First-principles data

| formula | symmetry | theory | result |
|---|---|---|---|
| tetragonal CaTlH | P4/nmm, #129 | r²SCAN | energy above the hull (EAH) 0.0 meV atom⁻¹; cohesive energy Ec 2.69 eV per atom; electronic DOS g(EF) 0.25 per eV per atom; unenhanced Sommerfeld coefficient γ 1.80 mJ/(mol K²); mass density 6.65 g/cm3; ΔEf with SOC -0.552 eV per atom |
| orthorhombic Zr3PdPt2Zn2Al | Amm2, #38 | r²SCAN | energy above the hull (EAH) 0.0 meV atom⁻¹; cohesive energy Ec 5.24 eV per atom; electronic DOS g(EF) 0.53 per eV per atom; unenhanced Sommerfeld coefficient γ 11.16 mJ/(mol K²); mass density 9.82 g/cm3; ΔEf with SOC -0.900 eV per atom |
| tetragonal Ta4Fe3Ru | P4/mmm, #123 | r²SCAN | energy above the hull (EAH) 43 meV atom⁻¹; cohesive energy Ec 6.66 eV per atom; electronic DOS g(EF) 0.58 per eV per atom; unenhanced Sommerfeld coefficient γ 11.04 mJ/(mol K²); mass density 13.93 g/cm3; ΔEf with SOC -0.161 eV per atom |
| tetragonal Mn2ZnIn | P4/mmm, #123 | r²SCAN | energy above the hull (EAH) 31 meV atom⁻¹; cohesive energy Ec 2.63 eV per atom; electronic DOS g(EF) 0.40 per eV per atom; unenhanced Sommerfeld coefficient γ 3.80 mJ/(mol K²); mass density 7.34 g/cm3 |
| orthorhombic Sr6Ga2Bi | Immm, #71 | r²SCAN | energy above the hull (EAH) 62 meV atom⁻¹; cohesive energy Ec 2.57 eV per atom; electronic DOS g(EF) 0.48 per eV per atom; unenhanced Sommerfeld coefficient γ 10.17 mJ/(mol K²); mass density 4.20 g/cm3; ΔEf with SOC -0.486 eV per atom |
| cubic CmTc2O8 | Fm-3m, #225 | r²SCAN | energy above the hull (EAH) 0.0 meV atom⁻¹; cohesive energy Ec 5.53 eV per atom; electronic DOS g(EF) 0.40 per eV per atom; unenhanced Sommerfeld coefficient γ 1.14 ×10⁻⁴ k_B/K per atom; mass density 4.30 g/cm3; total magnetization 6.35 μB per formula unit |
| orthorhombic LaCu6Al5 | Fddd, #70 | r²SCAN | energy above the hull (EAH) 0.0 meV atom⁻¹; cohesive energy Ec 4.18 eV per atom; electronic DOS g(EF) 0.20 per eV per atom; unenhanced Sommerfeld coefficient γ 5.8 mJ/(mol K²); mass density 6.13 g/cm3 |
| orthorhombic Ba7AsS5 | Cmcm, #63 | r2SCAN+rVV10 | energy above the hull (EAH) 31 meV atom⁻¹; cohesive energy Ec 4.74 eV per atom; electronic DOS g(EF) 0.22 per eV per atom; unenhanced Sommerfeld coefficient γ 6.6 mJ/(mol K²); mass density 4.42 g/cm3 |
| orthorhombic SrCuP2 | Cmcm, #63 | r²SCAN | energy above the hull (EAH) 90 meV atom⁻¹; cohesive energy Ec 3.81 eV per atom; electronic DOS g(EF) 0.26 per eV per atom; unenhanced Sommerfeld coefficient γ 2.40 mJ/(mol K²); mass density 4.72 g/cm3 |
| orthorhombic TiWMn | Cmcm, #63 | r²SCAN | energy above the hull (EAH) 64 meV atom⁻¹; cohesive energy Ec 5.33 eV per atom; electronic DOS g(EF) 0.39 per eV per atom; unenhanced Sommerfeld coefficient γ 2.79 mJ/(mol K²); mass density 11.31 g/cm3; ΔEf with SOC -0.033 eV per atom |
| monoclinic Ti2Cr4Zn3C3 | C2/c, #15 | r²SCAN | energy above the hull (EAH) 85 meV atom⁻¹; cohesive energy Ec 4.50 eV per atom; electronic DOS g(EF) 0.27 per eV per atom; unenhanced Sommerfeld coefficient γ 7.7 mJ/(mol K²); mass density 6.20 g/cm3 |
| monoclinic Zr18Co5Sn4 | Pm, #6 | r²SCAN | energy above the hull (EAH) 36 meV atom⁻¹; cohesive energy Ec 5.48 eV per atom; electronic DOS g(EF) 0.97 per eV per atom; unenhanced Sommerfeld coefficient γ 61.6 mJ/(mol K²); mass density 7.19 g/cm3; ΔEf with SOC -0.333 eV per atom |